DFT results

Formula	Space group	System	Theory	Remark	Result
Cs₃O₃Sb	P2₁3	-	r2SCAN+rVV10	-	average vibrational frequency of the cesium atoms 69 cm⁻¹; average vibrational frequency of the antimony atoms 161 cm⁻¹; average vibrational frequency of the oxygen atoms 328 cm⁻¹
Cr₂Ir₂Ni₅	P-1	-	r2SCAN	-	DOS(E_F) 0.99 per eV per atom
Mg4CdS5	I-4m2	Cd on S's site, site 4f at 0 0.5 0.05	r2SCAN with HSE06 band edges	-	charge-state transition level (3+/2+) referenced to the VBM 0.17 eV; charge-state transition level (3+/2+) under the CBM 3.57 eV; charge-state transition level (2+/+) referenced to the VBM 2.20 eV; charge-state transition level (2+/+) under the CBM 1.54 eV; charge-state transition level (+/0) referenced to the VBM 2.46 eV; charge-state transition level (+/0) under the CBM 1.28 eV
Cd₂Rb₂SnTe₄	C2/m	-	r2SCAN	-	lowest zone-center optical phonon frequency (negative if imaginary) 20.80 cm⁻¹; average ε_∞ 7.095; static refractive index n(0) averaged over directions 2.664
CdMg₂S₄Zn	P-4m2	-	MACE-MPA-0 (machine-learned potential)	-	bulk modulus B 58 GPa
Cu₄P₈Si	I4₁/a	-	HSE06 + SOC	-	Seebeck coefficient along a at zero doping and T = 900 K -171 uV/K; undoped thermopower at 900 K with ∇T along c -306 uV/K
BeCdTe₂	Pna2₁	-	r2SCAN+rVV10	-	shear modulus G 23.9 GPa; modulus of elasticity 61.9 GPa; Poisson's ratio 0.30; density ρ 5.63 g/cm^3; modulus of hydrostatic compression 50.6 GPa; elastic anisotropy index Aᵁ 0.23
freieslebenite (AgPbS₃Sb)	-	-	r2SCAN	-	electron effective mass at 10° from [101] 0.34 m_0; electron m* at 23° relative to the a axis 0.59 m_0; m_e* along b 0.66 m_0
Ga₂NiSe₄	P-3m1	-	HSE06	-	theoretical minimum direct energy gap 1.69 eV
CdMgO₂	R-3m	-	r2SCAN	-	zz component of the O electric-field-gradient tensor in its principal axis system 1.10 ×10²¹ V/m²; electric field gradient asymmetry η at the oxygen nucleus 0.00; modulus of the oxygen nuclear quadrupole coupling e²Qq/h 0.681 MHz; O NQR frequency ν_NQR (highest line) 0.204 MHz
CuNZr₂	R3m	-	r2SCAN	-	density ρ 6.985 g/cm^3; ⟨d_NN⟩ 2.395 Å; a-axis length 3.252 Å; c-axis lattice parameter 20.25 Å; average distance from the Cu site to its 12 nearest neighbors 3.033 Å
Au₂La₃Zn₉	Immm	-	r2SCAN	-	unscreened intraband plasma energy 3.36 eV; lowest bare plasma energy over all polarisations 2.92 eV; energy of the lowest-lying plasmon 12.50 eV; localized surface plasmon resonance quality factor −ε_1/ε_2 at 633 nm 0.46; solar absorptance of an opaque sample 33 %; luminous transmittance T_lum for a 10 nm thin film 23 %
F₆IrTl₂	I4/mmm	-	r2SCAN	-	theoretical bandgap energy 0.57 eV
KBi4F13	I-4	Ba on K's site, in the growth that favours it most	r2SCAN with HSE06 band edges	-	E_form at the VBM (q = +1) -4.13 eV; E_form at the VBM (q = -1) 7.14 eV
carbon dioxide (100)	P4₂/mnm	top layer O, then C, from the bulk band edges	HSE06	-	E_vac − E_CBM 1.69 eV
MgHgO2	R-3m	La on Hg's site, in equilibrium with the phases into which the crystal would decompose	r2SCAN with HSE06 band edges	further charges may be stable	energy of defect formation with the Fermi level at the gap centre 4.18 eV